Computed values

## BaCuSF in #129, fluorine vacancy defect (VF), Δμ at the growth limit of lowest defect ΔH_f
r2SCAN with HSE06 band edges results
energy of formation for net charge +1 with the electron chemical potential at the VBM: 0.37 eV
energy of formation for net charge 0 with the electron chemical potential at the VBM: 2.34 eV

## Mg-Ag-Au compound Mg8Ag2Au in #12
DFT (r2SCAN) results
volume-specific absorption cross-section σ_abs/V of a small sphere in H₂O (400–700 nm): 10 μm²/μm³
volume-specific absorption cross-section σ_abs/V of a small sphere in H₂O (700–1350 nm): 3.2 μm²/μm³

## K3Tl2CaO6 in C2/m
hybrid DFT (HSE06) results
calculated smallest direct band-gap energy E_g,dir: 0.58 eV
calculated E_g^SOC: 0.57 eV

## Gd2W2O9 (gadolinium tungsten oxide) in #14
DFT (r2SCAN) results
one-dimensional rms displacement of Gd atoms at 0 K: 0.032 Å
one-dimensional rms displacement of W atoms at 0 K: 0.027 Å
one-dimensional rms displacement of O atoms at 0 K: 0.055 Å

## Zr2Mn2Zn6CuHg in #160, 1/1 SL
DFT-PBEsol results
magnetic moment: 0.25 Bohr magnetons per atom

## In2TiTa2Se6 in C2/m
r2SCAN+rVV10 results
CIELAB lightness L*: 68
a*: 2
CIE 1976 b* coordinate: 9
C* (CIELAB color): 9

## BiSeO in #139
DFT-PBEsol results
bulk modulus: 78 GPa

## LaHfGe3 (lanthanum hafnium germanide) in #194
DFT (r2SCAN) results
bulk modulus: 96 GPa

## BaZn2(BO3)2 in #19, electron transport
r2SCAN + SOC results
peak thermoelectric power factor per relaxation time at 300 K: 2.9 ×10¹⁰ W/(m K² s)
peak thermoelectric power factor per relaxation time at 600 K: 8.0 ×10¹⁰ W/(m K² s)
peak thermoelectric power factor per relaxation time at 900 K: 14 ×10¹⁰ W/(m K² s)

## AgTeSe3 in C2/m
r2SCAN+rVV10 results
elastic modulus c44: 12.6 GPa
elastic modulus c55: 5.2 GPa
elastic modulus c66: 7.4 GPa
elastic modulus c15: -4.2 GPa
elastic modulus c25: -2.7 GPa
elastic modulus c35: 3.1 GPa

## NaBa4Be2Zr2B6O18Cl3 in P42nm
DFT (r2SCAN) results
remark: without LO-TO splitting
highest Γ-point phonon frequency: 1401 cm-1

## ZnGa4As4S in R3m
hybrid DFT (HSE06) results
V/N: 22.3 Å³ per atom

## SrB6 (strontium boride) in #221
vdW-DF-cx results
V/N: 10.5 Å³ per atom

## W-Ru-Co-Pt compound WRuCoPt in #47, same cell size and shape as WRuCoNi
DFT-PBEsol results
lowest optical phonon frequency at Γ (imaginary shown as negative): 110.4 cm-1

## Rh2CuSi (rhodium copper silicide) in #225
DFT (r2SCAN) results
heat of formation: -0.57 eV/atom

## tetragonal TiAl3 (112) with a hexagonal WC (11-20) overlayer
r2SCAN+rVV10 results
ideal work of separation: 4.42 J m⁻²
shortest film–substrate distance: 2.08 Å
interfacial contact potential: 0.60 eV

## Sc3SnN2 (scandium tin nitride) in #194, oxygen replacing nitrogen (ON), site fraction 1/12
DFT (r2SCAN) results
substitutional energy: -2.00 eV

## Ti0.5Hf0.5Si2 in #63, disordered solid solution
DFT (r2SCAN) results
alloy mixing energy E_mix: 18.1 meV per atom
regular-solution coefficient of the mixing energy: 0.217 eV per shared site
density: 6.15 g/cm³
volume in excess of the Vegard's law prediction: 0.6 %

## La4Fe3ZnSi4 (lanthanum iron zinc silicide) in #111
DFT (r2SCAN) results
V/N: 21.0 Å³ per atom

## Ca-Zn-Ga compound Ca2Zn3Ga5 in #115
DFT (r2SCAN) results
bare Drude plasma energy: 5.46 eV
lowest bare plasma energy over all polarisations: 3.84 eV
lowest volume plasmon energy E_p: 13.19 eV
−ε_1/ε_2 at 633 nm: 0.06
solar absorptivity of the opaque material: 38 %
T_lum (film thickness 10 nm): 16 %

## NaTiVS4 (sodium titanium vanadium sulfide) in #8
DFT (r2SCAN) results
Ti–S nearest-neighbor distance: 2.38 Å
V–S nearest-neighbor distance: 2.42 Å
Na–S nearest-neighbor distance: 2.84 Å

## Na3TaO4 (sodium tantalum oxide) in #12
DFT (r2SCAN) results
density: 5.540 g/cm³
average nearest-neighbor distance: 2.109 Å
cell length a: 10.86 Å
lattice constant b: 3.133 Å
lattice constant c: 5.675 Å
β (conventional cell): 102.8 deg

## cubic InAs (100) with a cubic CdS (100) overlayer, coincidence cell 4
r2SCAN+rVV10 results
shortest cross-interface distance d_min: 2.59 Å

## Ta10Al6B in P-31m
DFT (r2SCAN) results
heat of formation: -0.35 eV/atom

## pseudobrookite Ga2TiO5
DFT (r2SCAN) results
average net Bader charge per Ga atom: 2.03 e
average net Bader charge per Ti atom: 2.35 e
average net Bader charge per O atom: -1.28 e

## TlPdUSe3 (thallium palladium uranium selenide) in #63
r2SCAN+rVV10 results
Tl 6s electron count per atom (filled states): 1.9
centroid of the occupied Tl 6s PDOS (E_VBM = 0): -4.80 eV
Tl 6p electron count per atom (filled states): 1.0
Pd 4d electron count per atom (filled states): 9.2
centroid of the occupied Pd 4d PDOS (E_VBM = 0): -2.38 eV
U 6d electron count per atom (filled states): 2.6

## BaSrO2 (barium strontium oxide) in #164, 2/2 SL
hybrid DFT (HSE06) results
arithmetic mean of the Voigt and Reuss shear moduli: 37.01 GPa
modulus of elasticity (Hill average): 96.31 GPa
Poisson's ratio (Hill): 0.301
isotropic aggregate V_P: 4.763 km s⁻¹
v_t (polycrystal): 2.541 km s⁻¹
elastic-constant Debye temperature T_D: 318.9 K

## NbFeSb in F-43m, Ge on Sb's site
r2SCAN with HSE06 band edges results
trap level E_t − E_v (1-/0): 0.01 eV
trap depth E_c − E_t (1-/0): 1.25 eV

## Ba(OCN)I in #62, (101) surface
DFT (r2SCAN) results
surface formation energy: 0.31 J m⁻²

## CaMgSi (calcium magnesium silicide) in #62, interstitial hydrogen (H_i)
r2SCAN with HSE06 band edges results
remark: further charges may be stable
trap level E_t − E_v (1-/1+): 0.01 eV
trap depth E_c − E_t (1-/1+): 0.28 eV

## NaAgUSe3 (sodium silver uranium selenide) in #63
r2SCAN+rVV10 shifted to the HSE06 gap results
static refractive index n(0): 2.52
electronic dielectric constant: 6.33
refractive index n (λ = 589 nm): 2.77
Δn(λ → ∞): 0.217
birefringence at 589 nm: 0.451
threshold energy for direct absorption of 1 per micrometer: 2.34 eV

## film of cubic LuPd (100) on orthorhombic Gd3NbO7 (010)
r2SCAN+rVV10 with HSE06 band edges results
remark: this method failed a lab check: a barrier's change between two metals on one substrate; 4f levels left out
electron barrier height: 0.67 eV
hole barrier height: 3.59 eV